Simulation summary

## AlCu<sub>3</sub>Mg<sub>2</sub> (P6<sub>3</sub>/mmc)
r²SCAN results
interband ε2 (0.5 eV): 85
interband ε2 (0.75 eV): 60
interband ε2 (1 eV): 49
interband ε2 (1.25 eV): 41
interband ε2 (1.5 eV): 24
interband ε2 (2 eV): 26

## In<sub>5</sub>Ba<sub>2</sub>Ge<sub>3</sub> (P-4m2)
r²SCAN results
interband ε2 (3 eV): 15
interband ε2 (5 eV): 4.9

## LaYRhPt (Amm2)
r²SCAN results
interband ε2 (3 eV): 14
interband ε2 (5 eV): 7.9

## Rh<sub>6</sub>BaB<sub>4</sub> (P6/mmm)
r²SCAN results
interband ε2 (3 eV): 9.5
interband ε2 (5 eV): 7.9

## SnAuSr (C2/m)
r²SCAN results
interband ε2 (0.5 eV): 19
interband ε2 (0.75 eV): 21
interband ε2 (1 eV): 23
interband ε2 (1.25 eV): 20
interband ε2 (1.5 eV): 17
interband ε2 (2 eV): 19

## RhY<sub>2</sub>GeSi (C2/m)
r²SCAN results
interband ε2 (3 eV): 11
interband ε2 (5 eV): 8.9

## AlTi<sub>6</sub>As<sub>2</sub> (P-62m)
r²SCAN results
interband ε2 (3 eV): 15
interband ε2 (5 eV): 7.1

## SnIn<sub>3</sub>Ba (Cmcm)
r²SCAN results
interband ε2 (0.5 eV): 48
interband ε2 (0.75 eV): 30
interband ε2 (1 eV): 24
interband ε2 (1.25 eV): 25
interband ε2 (1.5 eV): 25
interband ε2 (2 eV): 27

## Sr2Au4Al3Sn (P-4m2)
r²SCAN results
interband ε2 (0.5 eV): 78
interband ε2 (0.75 eV): 61
interband ε2 (1 eV): 42
interband ε2 (1.25 eV): 30
interband ε2 (1.5 eV): 22
interband ε2 (2 eV): 17

## AlIr<sub>2</sub>Mg<sub>3</sub>Y<sub>3</sub> (P-62m)
r²SCAN results
interband ε2 (0.5 eV): 84
interband ε2 (0.75 eV): 52
interband ε2 (1 eV): 33
interband ε2 (1.25 eV): 27
interband ε2 (1.5 eV): 26
interband ε2 (2 eV): 21

## NbRu6In5 (Cmmm)
r²SCAN results
interband ε2 (3 eV): 20
interband ε2 (5 eV): 7.8

## LuCo6Ge6 (P6/mmm)
r²SCAN results
interband ε2 (0.5 eV): 74
interband ε2 (0.75 eV): 51
interband ε2 (1 eV): 38
interband ε2 (1.25 eV): 28
interband ε2 (1.5 eV): 24
interband ε2 (2 eV): 15

## AlTa<sub>4</sub>C<sub>2</sub>As (P-6m2)
r²SCAN results
interband ε2 (3 eV): 18
interband ε2 (5 eV): 10

## Ca2Pd5Au5 (Pmmm)
r²SCAN results
interband ε2 (3 eV): 9.5
interband ε2 (5 eV): 4.5

## SmTiGe (I4/mmm)
r²SCAN results
interband ε2 (0.5 eV): 22
interband ε2 (0.75 eV): 21
interband ε2 (1 eV): 20
interband ε2 (1.25 eV): 17
interband ε2 (1.5 eV): 18
interband ε2 (2 eV): 18

## Pd8Te2Se (C2/m)
r²SCAN results
interband ε2 (3 eV): 12
interband ε2 (5 eV): 5.0

## RhMgBa (P4/nmm)
r²SCAN results
interband ε2 (0.5 eV): 40
interband ε2 (0.75 eV): 19
interband ε2 (1 eV): 18
interband ε2 (1.25 eV): 18
interband ε2 (1.5 eV): 19
interband ε2 (2 eV): 18

## Al<sub>9</sub>PtSr (P6<sub>3</sub>/mmc)
r²SCAN results
interband ε2 (0.5 eV): 54
interband ε2 (0.75 eV): 66
interband ε2 (1 eV): 58
interband ε2 (1.25 eV): 52
interband ε2 (1.5 eV): 40
interband ε2 (2 eV): 36

## IrHfGe (P-62m)
r²SCAN results
interband ε2 (3 eV): 22
interband ε2 (5 eV): 14

## In<sub>11</sub>PdLa<sub>3</sub> (P4/mmm)
r²SCAN results
interband ε2 (0.5 eV): 77
interband ε2 (0.75 eV): 53
interband ε2 (1 eV): 45
interband ε2 (1.25 eV): 40
interband ε2 (1.5 eV): 34
interband ε2 (2 eV): 24

## Zr<sub>4</sub>Hf<sub>2</sub>Sc<sub>5</sub> (C2/m)
r²SCAN results
interband ε2 (3 eV): 14
interband ε2 (5 eV): 6.6

## CuTiP<sub>2</sub> (P4/nmm)
r²SCAN results
interband ε2 (0.5 eV): 21
interband ε2 (0.75 eV): 20
interband ε2 (1 eV): 27
interband ε2 (1.25 eV): 28
interband ε2 (1.5 eV): 27
interband ε2 (2 eV): 27

## Ga<sub>3</sub>Au<sub>4</sub>Ba<sub>2</sub>Ge (P-4m2)
r²SCAN results
interband ε2 (3 eV): 6.6
interband ε2 (5 eV): 6.5

## Ni2Cu3Au4 (C2/m)
r²SCAN results
interband ε2 (0.5 eV): 28
interband ε2 (0.75 eV): 25
interband ε2 (1 eV): 25
interband ε2 (1.25 eV): 26
interband ε2 (1.5 eV): 27
interband ε2 (2 eV): 18

## Ga<sub>9</sub>In<sub>3</sub>Zn<sub>2</sub> (Immm)
r²SCAN results
interband ε2 (0.5 eV): 231
interband ε2 (0.75 eV): 131
interband ε2 (1 eV): 105
interband ε2 (1.25 eV): 90
interband ε2 (1.5 eV): 67
interband ε2 (2 eV): 29

## BiInBa<sub>3</sub> (C2/m)
r2SCAN+rVV10 results
interband ε2 (3 eV): 11
interband ε2 (5 eV): 5.2

## Au<sub>4</sub>Pd<sub>4</sub>Ta (I4/mmm)
r²SCAN results
interband ε2 (0.5 eV): 55
interband ε2 (0.75 eV): 35
interband ε2 (1 eV): 37
interband ε2 (1.25 eV): 39
interband ε2 (1.5 eV): 48
interband ε2 (2 eV): 30

## Rh3PtZn4 (R-3m)
r²SCAN results
interband ε2 (3 eV): 11
interband ε2 (5 eV): 4.8

## Al<sub>2</sub>AgLa<sub>8</sub> (Immm)
r²SCAN results
interband ε2 (0.5 eV): 96
interband ε2 (0.75 eV): 61
interband ε2 (1 eV): 49
interband ε2 (1.25 eV): 42
interband ε2 (1.5 eV): 37
interband ε2 (2 eV): 23

## AlPdNb (Cmcm)
r²SCAN results
interband ε2 (3 eV): 15
interband ε2 (5 eV): 9.7

## In<sub>2</sub>MgSr (Cmcm)
r²SCAN results
interband ε2 (3 eV): 13
interband ε2 (5 eV): 3.1

## Cu<sub>2</sub>IrY<sub>6</sub> (Immm)
r²SCAN results
interband ε2 (3 eV): 10
interband ε2 (5 eV): 6.2